DFT results

LaIr2B2C (I4/mmm, tetragonal)
functional: r2SCAN meta-GGA
formation energy from the elements: -0.66 eV per atom

AgCuZnSnSe4 (I-4), Pr on Ag's site
functional: r2SCAN+rVV10 with HSE06 band edges
remark: further charges may be stable; 4f levels left out
(2+/1+) charge transition level above the VBM: 0.54 eV
(2+/1+) charge transition level below the CBM: 0.24 eV
(1+/0) charge transition level above the VBM: 0.56 eV
donor ionization energy (1+/0): 0.23 eV

Nb14MoPd (P4/mmm)
functional: r2SCAN meta-GGA
partial DOS of Nb 4d states at E_F per eV and Nb atom: 0.82
partial DOS of Mo 4d states at E_F per eV and Mo atom: 0.73
partial DOS of Pd 4d states at E_F per eV and Pd atom: 0.17

NaBaScSi2O7 (P21/m, monoclinic), conduction electrons
functional: r2SCAN + spin-orbit coupling
peak relaxation-time-normalized power factor at 300 K: 4.5 ×10¹⁰ W/(m K² s)
peak relaxation-time-normalized power factor at 600 K: 10 ×10¹⁰ W/(m K² s)
peak relaxation-time-normalized power factor at 900 K: 17 ×10¹⁰ W/(m K² s)

Mg7NiO8 (P4/mmm)
functional: r2SCAN+U
bulk modulus K: 171 GPa

Sr2RhSbO6 (P21/c)
functional: r2SCAN meta-GGA
bulk modulus K: 166 GPa

P213 PtAl(100) on Pnma BaCO3(101)
functional: r2SCAN+rVV10
remark: this method failed a lab check: work of separation
work of separation W_sep: 0.69 J/m2

Na2TlAsBr6 (R3, rhombohedral)
functional: r2SCAN+rVV10
electron effective mass m*: 1.40 m_e

LaPdCd2 (Cmcm, orthorhombic)
functional: r2SCAN meta-GGA
elastic shear modulus: 27.9 GPa
Young modulus: 74.5 GPa
Poisson ratio: 0.34
theoretical density: 8.40 g/cm³
B: 75.1 GPa
elastic anisotropy index Aᵁ: 1.9

Ta5Nb4Ir (P4/mmm, tetragonal)
functional: r2SCAN meta-GGA
reflectance at 450 nm: 49 %
reflectance at 550 nm: 58 %
reflectance at 633 nm: 65 %
reflectance at 650 nm: 66 %

ordered Ba2Sb0.5P0.5 (P4/mmm, tetragonal)
functional: r2SCAN+rVV10
Fermi-level DOS including spin-orbit effects: 0.49 per eV per atom

C8H16Cl2CuHg2N8 (P-1, triclinic)
functional: HSE06 hybrid DFT
max abs(m) in Cu atomic spheres: 0.69 μ_B

Ta4AlB (P4/mcc, tetragonal)
functional: r2SCAN meta-GGA
worst-axis resistivity scaling figure of merit ρ_0 × λ: 23.2 ×10⁻¹⁶ Ω m²

BaYCuSe3 (Cmcm, orthorhombic), self-trapped hole polaron
functional: r2SCAN+rVV10
remark: no self-trapped carrier was found
polaron binding energy: 0.00 eV

CuZnF4 (C2/c), (110) surface, ending in F over half a plane of Cu and F
functional: r2SCAN meta-GGA
μ_loc (topmost Cu atoms): 0.74 μ_B

YPd4 (Imma, orthorhombic)
functional: r2SCAN meta-GGA
formation energy from the elements: -0.67 eV per atom